## benitoite-type KMgP₃O₉, Li_Mg
r²SCAN with HSE06 band edges results
remark: further charges may be stable
N_unpaired (q = 0): 1
N_unpaired (q = -1): 0.00

## B4 Ir3 Y1 [P6₃/m]
r2SCAN meta-GGA results
CIELAB lightness: 75
CIELAB red-green coordinate a*: -1
CIELAB b*: -1
C*_ab: 2

## AlVO₄ (aluminum vanadate) [C222₁]
r²SCAN+U results
calculated band gap E_g: 3.78 eV

## Ba1 Li2 Sb2 [I4/mmm]
r²SCAN+rVV10 results
absolute value of the nuclear quadrupole coupling constant of barium: 25.2 MHz
maximum barium nuclear quadrupole resonance (NQR) frequency: 12.6 MHz
principal component of the electric field gradient at the antimony site: 44.5 ×10²¹ V/m²
EFG asymmetry (Sb): 0.00
absolute value of the nuclear quadrupole coupling constant of antimony: 584 MHz
maximum antimony nuclear quadrupole resonance (NQR) frequency: 175 MHz

## NiSi2 on Si(111), with segregated Te
r²SCAN with HSE06 band edges results
remark: this method failed its lab check
φ_Bn: 0.18 eV
φ_Bp: 0.94 eV

## beta-gallium oxide [C2/m], Nᵢ
HSE06 hybrid DFT results
remark: further charges may be stable
zero-phonon transition energy for electron capture by the q = +1 defect: 2.12 eV
Franck–Condon relaxation energy on electron trapping by the +1 charge state: 1.54 eV
average phonon energy ⟨ħω⟩ for electron trapping at a defect of charge +1: 102 meV
S (Huang–Rhys, lower bound) for e⁻ capture at q = +1: 15.1
classical electron capture barrier for charge state +1: 0.05 eV

## Ir2 Sc1 Y1 [Fm3̄m]
r2SCAN meta-GGA results
ratio of absorption cross-section to particle volume for a small sphere suspended in water at wavelengths of 400 to 700 nm: 25 μm²/μm³
ratio of absorption cross-section to particle volume for a small sphere suspended in water at wavelengths of 700 to 1350 nm: 4.0 μm²/μm³

## Al1 Ba1 [P6₃/mmc]
r²SCAN+rVV10 results
resistivity–mean free path product along the worst axis: 108 ×10⁻¹⁶ Ω m²

## Te (tellurium) [P3₁21], +0.5% uniaxial strain along [0001]
PBEsol+D3(BJ) results
remark: doubtful: it relaxed to a cell whose proportions differ from the given one's by over 8%
minimum optical phonon frequency ω_min at the Γ point (imaginary modes negative): 77.40 cm^-1

## ordered SrAu₂Sn₀.₅Si₁.₅ [P4̄m2]
r2SCAN meta-GGA results
density of electronic states at ε_F: 0.34 per eV per atom

## SrRhAs [I41md]
r2SCAN meta-GGA results
average Bader volume of Sr: 18.4 Å^3
average Bader volume of Rh: 24.5 Å^3
average Bader volume of As: 25.1 Å^3

## RbLiZrS3 [P21/m]
r2SCAN meta-GGA results
energy above the convex hull: 2 meV atom⁻¹
cohesive energy E_c: 4.54 eV/atom
calculated density: 3.16 g/cm3

## ordered Hf₀.₈Zr₀.₂S₀.₈Se₁.₂ [Cm]
r²SCAN+D3(BJ) results
lattice parameter a: 22.64 angstrom
b: 3.710 angstrom
c-axis length: 8.930 angstrom
calculated density: 6.426 g/cm3
mean nearest-neighbour (NN) spacing: 2.589 angstrom
∠(a, c) of the conventional cell: 104.2 deg

## Ac1 In1 La1 N3 [P2₁/m]
r2SCAN meta-GGA results
mean net atomic charge of La from Bader analysis: 1.80 e
mean net atomic charge of In from Bader analysis: 1.32 e
mean net atomic charge of Ac from Bader analysis: 2.02 e
mean net atomic charge of N from Bader analysis: -1.71 e

## Nb5Ge3C [P63/mcm]
r²SCAN+rVV10 results
bulk modulus K: 200 GPa

## I4/mmm In(001) on P6222 NbSi2(10-10)
r²SCAN+rVV10 results
interface separation energy: 1.99 J m⁻²
closest atomic contact across the interface: 2.90 angstrom
contact potential difference (CPD): 0.34 eV

## ordered Hf₀.₅Zr₀.₅O₂ [P1̄], Hfᵢ
HSE06 hybrid DFT results
remark: further charges may be stable
ZPL energy for hole capture by the +3 charge state: 3.07 eV
relaxation energy for hole capture in charge state +3: 0.81 eV
photoluminescence peak energy for radiative recombination of a valence-band hole with the defect in charge state +3: 2.25 eV
photoluminescence linewidth at 300 K for recombination of a valence-band hole with the defect in charge state +3: 0.58 eV

## Ga2CrAlO6 [R3]
r2SCAN meta-GGA results
volume per atom: 9.4 Å^3/atom

## C1 Fe1 Ga1 Sc2 [P4/mmm]
PBEsol+SOC results
calculated band gap E_g: 0.00 eV

## Mn₃C (trimanganese carbide) [Cmcm]
r2SCAN meta-GGA results
second-order elastic constant C11: 261 GPa
second-order elastic constant C12: 44.5 GPa
second-order elastic constant C13: 100 GPa
second-order elastic constant C22: 172 GPa
second-order elastic constant C23: 61.3 GPa
second-order elastic constant C33: 167 GPa

## Co2 Fe5 [R3̄m]
r²SCAN+DMFT at 600 K with a fixed double counting, paramagnetic results
DMFT bandgap E_g in the PM phase: 0.0 eV
largest equal-time local moment along one axis in DMFT: 2.56 μB
largest long-lived local moment along one axis in paramagnetic DMFT: 2.21 μB

## P-6m2 GaSe(0001) on I4/mmm Na4OI2(001)
r²SCAN+rVV10 results
interface separation energy: 0.180 J m⁻²
closest atomic contact across the interface: 3.88 angstrom
dipole-induced potential shift at the interface: 0.0651 eV

## K4 Np1 O12 Pu3 [C2/m]
r²SCAN shifted to the HSE06 gap results
calculated E_onset − E_g: 0.09 eV
E_onset (direct absorption, α = 10/μm): 2.36 eV
linear absorption coefficient (direct transitions, 589 nm): 4.3 per μm
theoretical maximum power conversion efficiency of a 0.5 μm thick solar cell from direct absorption: 21.4 %

## In2SnSe5 [P1]
r²SCAN+rVV10 results
energy above the convex hull: 112 meV atom⁻¹
cohesive energy E_c: 3.26 eV/atom
calculated density: 4.83 g/cm3
energy of formation including the spin-orbit interaction: -0.474 eV/atom